{"formula": "wurtzite ZnSe", "sg": "P63mc", "experiment": "density = 5.26 g/cm³ (wurtzite, 300 K); ZnSe (zincblende, F-43m): cohesive energy = 2.7 eV per atom", "xc": "DFT-r2SCAN", "mass density [g/cm^3]": 5.26, "energy above the lowest-energy combination of other phases [meV/atom]": -523, "cohesion energy [eV atom⁻¹]": 2.85}
{"formula": "MoTeSe", "sg": "P3m1", "xc": "r2SCAN+rVV10", "mass density [g/cm^3]": 7.24, "energy above the lowest-energy combination of other phases [meV/atom]": 31, "cohesion energy [eV atom⁻¹]": 4.23}